| crystal | symmetry | method | spin Hall conductivity σSH from the HSE06 hybrid functional [ħ/e S/cm] | HSE06 spin Hall conductivity with spin polarization parallel to the spin current [ħ/e S/cm] |
|---|---|---|---|---|
| Bi3Se4 | R-3m | HSE06, intrinsic part, bands filled at 300 K | 193 | 102 |